DFT results

With HSE06 + spin-orbit coupling, we obtain for TlLuTe2 in R-3m a undoped conductivity over relaxation time (600 K) of 0.0035 ×10¹⁸ per Ω m s and a undoped conductivity over relaxation time (900 K) of 0.078 ×10¹⁸ per Ω m s.
Calculations on CaIr2B2 in Fddd with r²SCAN + spin-orbit coupling (remark: The undoped crystal's own electrons and holes change the coefficient by 10 μV/K or more up to 10²¹ per cm³ at 300 K, up to 10²¹ at 600 K and up to 10²¹ at 900 K, and the second set's often at heavier doping and lower temperature too. Those values hang on the overlap, and on giving electrons and holes the same relaxation time. r2SCAN can close a real gap. HSE06 gives these bands no gap) yield a undoped conductivity over relaxation time (c, 300 K) of 73 ×10¹⁸ per Ω m s, a undoped conductivity over relaxation time (c, 600 K) of 77 ×10¹⁸ per Ω m s and a undoped conductivity over relaxation time (c, 900 K) of 84 ×10¹⁸ per Ω m s.
Calculations on zinc tin diarsenide in R3m with HSE06 + spin-orbit coupling yield a undoped conductivity over relaxation time (300 K) of 0.31 ×10¹⁸ per Ω m s, a undoped conductivity over relaxation time (600 K) of 1.3 ×10¹⁸ per Ω m s and a undoped conductivity over relaxation time (900 K) of 3.0 ×10¹⁸ per Ω m s.
With HSE06 + spin-orbit coupling, we obtain for Hg3TeSe2 in Cc a undoped conductivity over relaxation time (third, 300 K) of 0.50 ×10¹⁸ per Ω m s, a undoped conductivity over relaxation time (third, 600 K) of 1.5 ×10¹⁸ per Ω m s and a undoped conductivity over relaxation time (third, 900 K) of 2.7 ×10¹⁸ per Ω m s.
With r²SCAN + spin-orbit coupling, we obtain for YAg3Te3 in R-3 a undoped conductivity over relaxation time (600 K) of 5e-05 ×10¹⁸ per Ω m s and a undoped conductivity over relaxation time (900 K) of 0.0048 ×10¹⁸ per Ω m s.
With r²SCAN + spin-orbit coupling, we obtain for AgCuCdSiTe4 in I-4 (remark: The undoped crystal's own electrons and holes change the coefficient by 10 μV/K or more up to 10¹⁸ per cm³ at 600 K and up to 10¹⁹ at 900 K, and the second set's often at heavier doping and lower temperature too. Those values, of which some even have their sign reversed, hang on the gap, and on giving electrons and holes the same relaxation time. r2SCAN usually makes a gap too narrow. HSE06 gives these bands a gap of 0.96 eV) a undoped conductivity over relaxation time (300 K) of 5.8e-05 ×10¹⁸ per Ω m s, a undoped conductivity over relaxation time (600 K) of 0.023 ×10¹⁸ per Ω m s and a undoped conductivity over relaxation time (900 K) of 0.23 ×10¹⁸ per Ω m s.
Calculations on Si3As4 in P-43m with r²SCAN + spin-orbit coupling (remark: The undoped crystal's own electrons and holes change the coefficient by 10 μV/K or more up to 10¹⁸ per cm³ at 600 K and up to 10¹⁹ at 900 K, and the second set's often at heavier doping and lower temperature too. Those values hang on the gap, and on giving electrons and holes the same relaxation time. r2SCAN usually makes a gap too narrow. HSE06 gives these bands a gap of 0.92 eV) yield a undoped conductivity over relaxation time (600 K) of 0.025 ×10¹⁸ per Ω m s and a undoped conductivity over relaxation time (900 K) of 0.39 ×10¹⁸ per Ω m s.
Calculations on SrRh2Ga2 in Fddd with HSE06 + spin-orbit coupling yield a undoped conductivity over relaxation time (a, 300 K) of 0.42 ×10¹⁸ per Ω m s, a undoped conductivity over relaxation time (a, 600 K) of 3.0 ×10¹⁸ per Ω m s, a undoped conductivity over relaxation time (a, 900 K) of 10 ×10¹⁸ per Ω m s, a undoped conductivity over relaxation time (b, 300 K) of 0.94 ×10¹⁸ per Ω m s, a undoped conductivity over relaxation time (b, 600 K) of 4.6 ×10¹⁸ per Ω m s and a undoped conductivity over relaxation time (b, 900 K) of 12 ×10¹⁸ per Ω m s.
Calculations on Lu2MgGe2 in P4/mbm with HSE06 + spin-orbit coupling yield a undoped conductivity over relaxation time (a, 300 K) of 150 ×10¹⁸ per Ω m s, a undoped conductivity over relaxation time (a, 600 K) of 150 ×10¹⁸ per Ω m s, a undoped conductivity over relaxation time (a, 900 K) of 150 ×10¹⁸ per Ω m s, a undoped conductivity over relaxation time (c, 300 K) of 280 ×10¹⁸ per Ω m s, a undoped conductivity over relaxation time (c, 600 K) of 270 ×10¹⁸ per Ω m s and a undoped conductivity over relaxation time (c, 900 K) of 270 ×10¹⁸ per Ω m s.
Calculations on Sr2Sn in Pnma with HSE06 + spin-orbit coupling yield a undoped conductivity over relaxation time (300 K) of 2.2e-05 ×10¹⁸ per Ω m s, a undoped conductivity over relaxation time (600 K) of 0.016 ×10¹⁸ per Ω m s and a undoped conductivity over relaxation time (900 K) of 0.20 ×10¹⁸ per Ω m s.
With HSE06 + spin-orbit coupling, we obtain for ilmenite-type CuVO3 in R-3 a undoped conductivity over relaxation time (a, 900 K) of 0.0055 ×10¹⁸ per Ω m s and a undoped conductivity over relaxation time (c, 900 K) of 0.0029 ×10¹⁸ per Ω m s.
With r²SCAN + spin-orbit coupling, we obtain for LiCaSb in Pnma (remark: The undoped crystal's own electrons and holes change the coefficient by 10 μV/K or more up to 10¹⁸ per cm³ at 900 K, and the second set's often at heavier doping and lower temperature too. Those values hang on the gap, and on giving electrons and holes the same relaxation time. r2SCAN usually makes a gap too narrow. HSE06 gives these bands a gap of 1.06 eV) a undoped conductivity over relaxation time (a, 600 K) of 0.0013 ×10¹⁸ per Ω m s, a undoped conductivity over relaxation time (a, 900 K) of 0.038 ×10¹⁸ per Ω m s, a undoped conductivity over relaxation time (b, 600 K) of 0.0012 ×10¹⁸ per Ω m s, a undoped conductivity over relaxation time (b, 900 K) of 0.039 ×10¹⁸ per Ω m s, a undoped conductivity over relaxation time (c, 600 K) of 0.00095 ×10¹⁸ per Ω m s and a undoped conductivity over relaxation time (c, 900 K) of 0.032 ×10¹⁸ per Ω m s.